Calculated properties

## PdIn2Ga3 (P63/mmc)
r2SCAN results
width of the energy range where the principal components of Re ε differ in sign: 0.00 eV
avg. Im ε$_{inter}$ for λ from 800 to 2500 nm: 88

## Zn$_2$CuMg$_4$ (R$\bar{3}$m, #166)
r2SCAN results
width of the energy range where the principal components of Re ε differ in sign: 0.00 eV
avg. Im ε$_{inter}$ for λ from 800 to 2500 nm: 36